First-principles data

the RPA on formation and cohesion (on r2SCAN's orbitals) predicts that PdHg2 (space group P4/mmm) has a formation energy by the RPA of -0.21 eV per atom and a cohesive energy by the RPA of 1.66 eV per atom.

the RPA on formation and cohesion (on r2SCAN's orbitals) gives Al4 Pd1 Pt1 (space group P4/mmm) a formation energy by the RPA of -0.76 eV per atom and a cohesive energy by the RPA of 4.44 eV per atom.